Simulation summary

DFT-r2SCAN predicts that ScPtSn [P-62c, #190] has a shear modulus of 60.7 GPa, a Young's modulus of elasticity of 158 GPa, a Poisson coefficient of 0.30, a D_calc of 10.2 g/cc, a modulus of hydrostatic compression of 128 GPa and an AU of 0.40.
DFT-r2SCAN predicts that Ba4Sr2Pd [C2/m, #12] has a nearest-neighbour Sr–Pd distance of 3.08 Å, a nearest-neighbour Ba–Pd distance of 3.13 Å and a minimum Ba–Ba interatomic distance of 4.30 Å.
WC gives Fe3Pt2Pd5 [P4/mmm, #123] (remark: doubtful) a density of electronic states g(E) within roughly 0.2 eV on either side of the Fermi level of 0.852 states/eV per atom.
DFT-HSE06 predicts that calcium indium sulfide (CaIn2S4) [Cccm, #66] has a calculated E_gap of 3.11 eV. Experiment gives CaIn2S4 (Fd-3m) an optical gap of 2.03 eV (powder, direct, hydrothermal microspheres, UV-Vis DRS Tauc plot).